DFT results

| Compound | Symmetry | System | Functional | Remark | Result |
|---|---|---|---|---|---|
| Li2AgGe | R-3m | - | HSE06 with spin–orbit coupling | - | undoped Seebeck coefficient with scattering by density of states (300 K) 1 μV/K; undoped Seebeck coefficient with scattering by density of states (900 K) 8 μV/K |
| Rh2ZrGa | Fm-3m | - | r²SCAN | - | permittivity at 633 nm (ε1) 7.5; permittivity at 633 nm (ε2) 19 |
| Ca4(CN2)N2 | Pnma | at 300 K | r²SCAN | - | median speed (heat carriers) 3.0 km/s |
| ordered Mo0.75W0.25Te2 | Imm2 | -0.8% uniaxial strain along [100] | rev-vdW-DF2 | - | volume 25.3 Å³ per atom |
| ScZrTaO6 | P4_2nm | (100) surface, 4.8 Å film | HSE | - | calculated band gap 5.54 eV |
| La3Pd2Ge4 | C2/m | - | r²SCAN | - | volume 23.3 Å³ per atom |
| TaVMo2 | P4/mmm | - | r²SCAN | - | resistivity times mean free path along worst axis 6.79 ×10⁻¹⁶ Ω m² |
| Ir2Ga | P2/m | neutral iridium monovacancy (V(Ir)) (next to 2 Ga and 10 Ir), 24-atom cell | r²SCAN+SOC | - | density of states within about 0.4 eV of the Fermi level 0.602 states/eV per atom |
| ZnSn2Br6 | C2/c | 119Sn Mössbauer spectrum | r²SCAN+rVV10 | - | isomer shift against CaSnO3 or SnO2 (Sn) 3.82 mm/s; quadrupole splitting (Sn) 0.73 mm/s; field gradient Vzz (Sn) -8.80 ×10²¹ V/m²; field gradient's asymmetry (Sn) 0.15 |
| Sr3GaP3 | Cmce | (001) surface, Sr-terminated, with 2 Sr beneath | r²SCAN+rVV10 | - | outer atoms move out from slab middle (Sr) 0.01 Å |
| Sr3Nb2CS4 | P2/c | - | r²SCAN | - | energy above competing phases 77 meV/atom; cohesive energy 5.55 eV/atom; states at Fermi level 0.18 per eV per atom |
| Ca3MgGa | Cmcm | - | r²SCAN | - | formation energy -0.23 eV per atom |
| La2YCoBi | P4/mmm | - | r²SCAN+rVV10 | - | plasma frequency 3.62 eV; rms Fermi velocity 4.31 ×10⁵ m/s; resistivity times mean free path 18.1 ×10⁻¹⁶ Ω m²; lowest plasma frequency 2.69 eV; highest plasma frequency 4.00 eV; resistivity times mean free path along best axis 15.3 ×10⁻¹⁶ Ω m² |
| Ga5N2PAs2 | R3m | - | DFT-LDA | - | density of states within about 0.2 eV of the Fermi level 0.061 states/eV per atom |
| Y3Mg3Zn2Ga | P-62m | - | r²SCAN | - | mean Bader charge (Y) 1.49 e; mean Bader charge (Mg) 1.29 e; mean Bader charge (Zn) -2.56 e; mean Bader charge (Ga) -3.21 e |
| Sc5HfN4 | C2/m | (20-1) surface, terminated by a half-occupied layer of Sc, with 2 N beneath | r²SCAN | - | tensile surface stress averaged over directions 0.1 N/m |
| TaC on a GaN(000-1) substrate | - | - | r²SCAN | - | interface energy -0.21 J/m² |
| MgTi3Pt4 | Pmma | - | r²SCAN | - | field gradient Vzz (Mg) -0.50 ×10²¹ V/m²; field gradient's asymmetry (Mg) 0.58; quadrupole coupling size (Mg) 2.41 MHz; highest NQR line (Mg) 0.684 MHz |
| ordered Mg0.75Hg0.25S | P-43m | magnesium-site chromium (Cr(Mg)) | HSE | further charges may be stable | transition level above valence band (+2/+1) 0.36 eV; transition level below conduction band (+2/+1) 2.62 eV; transition level above valence band (+1/0) 1.24 eV; transition level below conduction band (+1/0) 1.74 eV |
| Cs2RbK3I6 | C2/m | - | r²SCAN+rVV10 | - | mean Bader charge (Cs) 0.80 e; mean Bader charge (Rb) 0.83 e; mean Bader charge (K) 0.83 e; mean Bader charge (I) -0.82 e |
| BaMg(SO4)2 | R-3 | at 300 K | r²SCAN | - | median free path (heat carriers) 13 nm; median speed (heat carriers) 2.5 km/s; median lifetime (heat carriers) 4.7 ps |
| TiV3Te8 | R-3m | spins parallel | rVV10 | - | net magnetic moment 0.33 μB per atom |
| ScAuAl2 | P4/mmm | - | r²SCAN | - | resistivity times mean free path along worst axis 12.5 ×10⁻¹⁶ Ω m² |
| Ta4FeRh | P4/mcc | - | r²SCAN with spin–orbit coupling | - | orbital moments (spins along c, Fe) 0.075 μB; orbital moments (spins along a, Ta) -0.008 μB; orbital moments (spins along a, Fe) 0.052 μB; orbital moments (spins along a, Rh) 0.004 μB |